DFT results

Fe(SeO4)F in C2/c, for T = 300 K by r2SCAN+U -> median phonon group velocity (heat-carrying modes, κ_max direction) 2.6 km/s, median lifetime of heat-carrying phonons along the direction of highest thermal conductivity 5.6 ps
Ba2MgAsP in Cmc2_1, for T = 300 K by r2SCAN+rVV10 -> median phonon group velocity (heat-carrying modes, κ_max direction) 1.7 km/s, median lifetime of heat-carrying phonons along the direction of highest thermal conductivity 15 ps
Cs2NiFe(CN)6 in Fm-3m, for T = 300 K by r2SCAN -> median group speed of heat-conducting phonon modes 3.2 km/s
Sn3W(PO4)6 in R3, for T = 300 K by r2SCAN -> median group speed of heat-conducting phonon modes 2.4 km/s